formula & symmetry & method & volume [Å³ per atom] \\
\hline
monoclinic LiAc$_2$RhO$_6$ & C2/m & r2SCAN & 12.5 \\